compound & symmetry & system & theory & remark & result \\
\hline
RbGd2AgS4 & Cmcm & - & r2SCAN+rVV10 & - & energy above hull 13 meV/atom; cohesive energy 4.95 eV/atom; density 5.33 g/cm³ \\
La3CuSnSe7 & P63, no. 173 & Co at the Sn position & r2SCAN+rVV10 with HSE06 band edges & - & transition level above valence band (+1/0) 0.22 eV; transition level below conduction band (+1/0) 1.96 eV; transition level above valence band (0/-1) 0.49 eV; transition level below conduction band (0/-1) 1.69 eV; transition level above valence band (-1/-2) 0.92 eV; transition level below conduction band (-1/-2) 1.26 eV \\
tetragonal O2 S1 Sc1 Y1 & P4mm, no. 99 & at 600 K & r²SCAN & - & lattice thermal conductivity within one 100 nm grain (a) 6.0 W/(m K); lattice thermal conductivity within one 100 nm grain (b) 6.0 W/(m K); lattice thermal conductivity within one 100 nm grain (c) 2.7 W/(m K) \\
Ni2CuAl3 & P3m1 & - & WC & - & density of states within about 0.2 eV of the Fermi level 0.444 states/eV per atom \\
hexagonal O3 Sb1 Tl1 & P6$_{3}$22, no. 182 & (0001) face & r2SCAN+rVV10 & - & surface energy 0.14 J/m² \\
orthorhombic Ge1 Nd1 Si1 & Imma, no. 74 & - & r²SCAN & - & interband ε2 (0.5 eV) 65; interband ε2 (0.75 eV) 54; interband ε2 (1 eV) 43; interband ε2 (1.25 eV) 38; interband ε2 (1.5 eV) 30; interband ε2 (2 eV) 18 \\
monoclinic Se2 Te1 & P2$_{1}$/c, no. 14 & - & r2SCAN+rVV10 & - & mean Bader charge (Te) 0.38 e; mean Bader charge (Se) -0.19 e \\
cubic barium strontium gold antimonide (BaSrAuSb) & F$\bar{4}$3m, no. 216 & - & r2SCAN+rVV10 and r2SCAN & - & elastic constant (C11) 79.0 GPa; elastic constant (C12) 19.9 GPa; elastic constant (C44) 16.1 GPa \\
cubic calcium nickel hydride (CaNiH$_{3}$) & Pm$\bar{3}$m, no. 221 & (211) face, no spin & r²SCAN & - & surface energy 0.99 J/m² \\
MgPt9Sb2 & P4/mmm & - & r²SCAN & metallic, and in good metals electrons carry most of the heat & bulk over shear modulus 3.79; longitudinal sound speed 4.00 km/s; transverse sound speed 1.77 km/s; mean sound speed 2.00 km/s; Debye temperature 235 K; minimum lattice thermal conductivity 0.66 W/(m K) \\
orthorhombic nickel aluminum sulfide (NiAl$_{2}$S$_{4}$) & Imma, no. 74 & - & r²SCAN & - & largest spin moment within a sphere 1.40 μB \\
CsAgHfTe3 & P21/m & Ag on Hf's site, in the growth that favours it most & r2SCAN+rVV10 with HSE06 band edges & - & formation energy with Fermi level at valence band top (charge -3) 2.46 eV \\